First-principles data

[DFT-PBEsol] Mg2Bi (Amm2): cell volume V (12 atoms) = 301.9 Å³
[DFT-PBEsol] Mg2STe (R-3m): volume of the conventional unit cell (hexagonal axes, 12 atoms) = 257.4 Å³
[DFT-PBE] orthorhombic Co2AuGe2 (Pmma, no. 51): volume of the conventional unit cell = 145.2 Å³, number of atoms in the cell = 10
[DFT (r2SCAN)] tetragonal Mo2NbIr (P42/mmc, no. 131): unit-cell volume = 126.9 Å³, number of atoms in the cell = 8
[rev-vdW-DF2] BaCuSF (P4/nmm): conventional cell volume = 150.7 Å³, number of atoms in the cell = 8
[GFN1-xTB (tight binding)] 15R-silicon carbide (R3m, no. 160): conventional cell volume (hexagonal axes) = 338.7 Å³, number of atoms in the cell = 30
[r2SCAN+rVV10] AgCuCdSnSe4 (I-4): unit cell volume (Z = 2) = 412.5 Å³
[DFT (r2SCAN)] tetragonal NaHgF4 (I-4m2, no. 119): conventional cell volume (Z = 2) = 183.7 Å³
[optB88-vdW] CsLuCdSe3 (Cmcm): unit cell volume (Z = 4) = 746.7 Å³, volume per atom = 31.11 Å³
[DFT (LDA)] cubic IrSn2 (Fm-3m, no. 225): unit cell volume (Z = 4) = 248.6 Å³
[SevenNet-0 (machine-learned potential)] orthorhombic Pb4HfNbTi2O12 (Amm2, no. 38): conventional cell volume (Z = 2) = 549.1 Å³
[DFT-PBE] rhombohedral CuInC2O6 (R-3, no. 148): unit cell volume (hexagonal axes) = 328.3 Å³, number of atoms in the cell = 30
[DFT-PBEsol] monoclinic Rb2GeF2Cl4 (C2/m, no. 12): volume of the unit cell = 451.5 Å³, number of atoms in the cell = 18, volume per atom = 25.09 Å³
[DFT-PBEsol] rhombohedral LaNiO3 (R-3c, no. 167): volume of the conventional unit cell (hexagonal axes) = 328.1 Å³, number of atoms in the cell = 30, volume per atom = 10.94 Å³
[DFT (r2SCAN)] orthorhombic Hf2ZrGa (Pmm2, no. 25): unit cell volume = 82.15 Å³, number of atoms in the cell = 4, volume per atom = 20.54 Å³
[DFT (r2SCAN)] V3Mo2Al (P4/mmm): unit cell volume = 86.05 Å³, number of formula units Z = 1
[DFT-PBEsol] monoclinic SiO2 (silica) (Cc, no. 9): unit cell volume (Z = 8) = 368.9 Å³, volume per atom = 15.37 Å³
[PBE+U] orthorhombic Ca2MgCr2O7 (Cmc21, no. 36): volume of the conventional unit cell (Z = 4) = 537.6 Å³
[DFT (r2SCAN)] monoclinic Sc5Al (P21/m, no. 11): unit-cell volume = 274.4 Å³, number of formula units Z = 2, volume per atom = 22.87 Å³
[DFT-PBEsol] Pb4TiRuTa2O12 (I4/mmm): unit cell volume (Z = 2) = 507.3 Å³, volume per atom = 12.68 Å³
[r2SCANh] tetragonal zinc diphosphide: cell volume (24 atoms) = 472.1 Å³
[MACE-MPA-0 (machine-learned potential)] orthorhombic SrTi2N3 (Immm, no. 71): unit cell volume (Z = 2) = 154.1 Å³, volume per atom = 12.84 Å³
[DFT (r2SCAN)] cubic IrPt (Pm-3m, no. 221): unit cell volume (Z = 1) = 30.24 Å³
[DFT (r2SCAN)] tetragonal LaYSbO2 (I4mm, no. 107): cell volume V = 212.9 Å³, number of formula units Z = 2
[DFT-PBE] hexagonal H4NF (P63mc, no. 186): cell volume V (12 atoms) = 123.4 Å³
[PBE+D3] zinc-blende cadmium selenide (F-43m, no. 216): unit cell volume (8 atoms) = 227.1 Å³, volume per atom = 28.38 Å³
[DFT (LDA)] monoclinic KAgBiCl6 (C2, no. 5): unit cell volume (Z = 2) = 505.6 Å³
[DFT (r2SCAN)] monoclinic MgCdSnSe2S (Cm, no. 8): unit cell volume (Z = 4) = 546.7 Å³
[DFT (LDA)] monoclinic Mg2ZnCl6 (C2/m, no. 12): volume of the conventional unit cell (Z = 2) = 369.9 Å³, volume per atom = 20.55 Å³
[hybrid DFT (HSE06)] tetragonal Ta3Cu (P4/mmm, no. 123): unit cell volume = 66.39 Å³, number of formula units Z = 1
[DFT-PBEsol] TaNbO5 (Cmcm): cell volume V (Z = 4) = 526.1 Å³
[DFT (r2SCAN)] NaLi2CdTl2 (P4/mmm): volume of the conventional unit cell (Z = 1) = 130.7 Å³, volume per atom = 21.78 Å³